DFT results

CH4LiO3P in P21/c / r2SCAN+rVV10 / high-frequency edge of the phonon DOS: 3126 cm-1 / average phonon wavenumber: 958 cm-1 / Debye temperature from the mean phonon frequency: 1839 K / largest gap in the vibrational density of states (VDOS): 1542 cm-1 / ZPE: 178.2 meV atom⁻¹ / constant-volume specific heat capacity at 298 K: 1.16 J/(g K)
As2CaRu2 in I4/mmm, tetragonal / r²SCAN / high-frequency edge of the phonon DOS: 288 cm-1 / average phonon wavenumber: 182 cm-1 / Debye temperature from the mean phonon frequency: 349 K / largest gap in the vibrational density of states (VDOS): 23 cm-1 / ZPE: 33.9 meV atom⁻¹ / constant-volume specific heat capacity at 298 K: 0.296 J/(g K)
BaRhGe3 in I4mm / r²SCAN / high-frequency edge of the phonon DOS: 218 cm-1 / average phonon wavenumber: 134 cm-1 / Debye temperature from the mean phonon frequency: 256 K / largest gap in the vibrational density of states (VDOS): 0 cm-1 / ZPE: 24.8 meV atom⁻¹ / constant-volume specific heat capacity at 298 K: 0.262 J/(g K)
B2 HgPr / r²SCAN / high-frequency edge of the phonon DOS: 117 cm-1 / average phonon wavenumber: 67 cm-1 / Debye temperature from the mean phonon frequency: 129 K / largest gap in the vibrational density of states (VDOS): 0 cm-1 / ZPE: 12.5 meV atom⁻¹ / constant-volume specific heat capacity at 298 K: 0.145 J/(g K)
double perovskite Ba2CoMoO6 / r2SCAN+U / high-frequency edge of the phonon DOS: 774 cm-1 / average phonon wavenumber: 304 cm-1 / Debye temperature from the mean phonon frequency: 582 K / largest gap in the vibrational density of states (VDOS): 100 cm-1 / ZPE: 56.4 meV atom⁻¹ / constant-volume specific heat capacity at 298 K: 0.387 J/(g K)
FeK2Li3O4 in P2_1/c, monoclinic / r2SCAN+U / high-frequency edge of the phonon DOS: 696 cm-1 / highest zone-centre LO frequency: 694 cm-1 / average phonon wavenumber: 333 cm-1 / Debye temperature from the mean phonon frequency: 639 K / largest gap in the vibrational density of states (VDOS): 0 cm-1 / ZPE: 61.9 meV atom⁻¹
CaCuMg14O16 in Pmmm, orthorhombic / r²SCAN / high-frequency edge of the phonon DOS: 720 cm-1 / highest zone-centre LO frequency: 706 cm-1 / average phonon wavenumber: 379 cm-1 / Debye temperature from the mean phonon frequency: 728 K / largest gap in the vibrational density of states (VDOS): 8 cm-1 / ZPE: 70.5 meV atom⁻¹
Au2F8Zn in P2_1/c, monoclinic / r²SCAN / high-frequency edge of the phonon DOS: 649 cm-1 / highest zone-centre LO frequency: 649 cm-1 / average phonon wavenumber: 273 cm-1 / Debye temperature from the mean phonon frequency: 524 K / largest gap in the vibrational density of states (VDOS): 155 cm-1 / ZPE: 50.8 meV atom⁻¹
FeMoSi in F-43m, cubic / r²SCAN (remark: may be too low, without LO-TO splitting) / high-frequency edge of the phonon DOS: 441 cm-1
CMnNa3O7P in P2_1/m, monoclinic / r2SCAN+U / high-frequency edge of the phonon DOS: 1580 cm-1 / highest zone-centre LO frequency: 1577 cm-1 / average phonon wavenumber: 446 cm-1 / Debye temperature from the mean phonon frequency: 856 K / largest gap in the vibrational density of states (VDOS): 275 cm-1 / ZPE: 83.0 meV atom⁻¹
NbIrSn in F-43m / r²SCAN / high-frequency edge of the phonon DOS: 246 cm-1 / highest zone-centre LO frequency: 239 cm-1 / average phonon wavenumber: 166 cm-1 / Debye temperature from the mean phonon frequency: 319 K / largest gap in the vibrational density of states (VDOS): 0 cm-1 / ZPE: 31.0 meV atom⁻¹
Ba3GeO in Imma, orthorhombic / r2SCAN+rVV10 (remark: has imaginary modes; may be too low, without LO-TO splitting) / high-frequency edge of the phonon DOS: 320 cm-1